When Sr3IrO5 (C2/c) is calculated with r2SCAN meta-GGA, the ΔH_f is -2.37 eV atom⁻¹. We ran r²SCAN+rVV10 on PrOI (#129) and found that its ΔH_f is -2.96 eV atom⁻¹. When Sc2V4Ga3C3 (scandium vanadium gallium carbide) (#15) is calculated with r2SCAN meta-GGA, the ΔH_f is -0.69 eV atom⁻¹. We ran MACE-MPA-0 (machine-learned potential) on Cu9Zn2Ge (copper zinc germanide) (#123) and found that its ΔH_f is -0.04 eV atom⁻¹. We ran HSE06 hybrid DFT on Ta2GeC (R3m) and found that its ΔH_f is -0.57 eV atom⁻¹. We ran r²SCANh on RbClO3 (#160) and found that its ΔH_f is -0.79 eV atom⁻¹. As measured, it has a formation enthalpy of -392.4 kJ/mol, or -0.8134 eV/atom (298 K). We ran r2SCAN meta-GGA on a random solid solution of Au1−xPtx (x = 0.254) (#225) and found that its ΔH_f is 0.02 eV atom⁻¹. We ran HSE06 hybrid DFT on Ta2WVC4 (tantalum tungsten vanadium carbide) (#25) (remark: doubtful: it includes the strain energy of another functional's geometry) and found that its ΔH_f is -0.17 eV atom⁻¹. When Li2GeMoN4 (I-4) is calculated with r2SCAN meta-GGA, the ΔH_f is -0.56 eV atom⁻¹. When HoPtSi (holmium platinum silicide) (#62) is calculated with r2SCAN meta-GGA, the ΔH_f is -1.31 eV atom⁻¹. When Hg2HfCl5 (mercury hafnium chloride) (#2) is calculated with r²SCAN+rVV10, the ΔH_f is -1.47 eV atom⁻¹. When skutterudite Os4CeP12 is calculated with revPBE, the ΔH_f is -0.61 eV atom⁻¹. We ran r2SCAN meta-GGA on CaCuZnSi2 (calcium copper zinc silicide) (#119) and found that its ΔH_f is -0.41 eV atom⁻¹. We ran r2SCAN meta-GGA on Ga4Se3 (gallium selenide) (#58) and found that its ΔH_f is -0.48 eV atom⁻¹. When Sc3Pd2Cu (P4/mmm) is calculated with r2SCAN meta-GGA, the ΔH_f is -0.71 eV atom⁻¹. We ran r2SCAN meta-GGA on SnTe3 (tin telluride) (#129) (initial space group P4/nmm) (remark: doubtful: it includes the strain energy of another functional's geometry) and found that its ΔH_f is -0.08 eV atom⁻¹. We ran r2SCAN meta-GGA on MoLaBO6 (#14) and found that its ΔH_f is -2.83 eV atom⁻¹. We ran PET-OMat-S (machine-learned potential) on the W-Co-Ni-Al compound WCo2Ni2Al5 (#160) and found that its ΔH_f is -0.37 eV atom⁻¹. When La3MgBi5 (P63/mcm) is calculated with r2SCAN meta-GGA, the ΔH_f is -0.87 eV atom⁻¹. We ran r²SCAN+D4 on Pt3Cu2B (platinum copper boride) (#63) and found that its ΔH_f is -0.21 eV atom⁻¹. When GeSiAsP (#156) is calculated with r²SCAN+rVV10, the ΔH_f is -0.06 eV atom⁻¹. When VMoSiC3 (P3m1) is calculated with BLYP (remark: doubtful: it includes the strain energy of another functional's geometry), the ΔH_f is 0.06 eV atom⁻¹. We ran r2SCAN meta-GGA on RbVF6 (rubidium vanadium fluoride) (#148) and found that its ΔH_f is -3.12 eV atom⁻¹. When ScSi (scandium silicide) (#62) is calculated with vdW-DF-cx (remark: doubtful: it includes the strain energy of another functional's geometry), the ΔH_f is -0.91 eV atom⁻¹.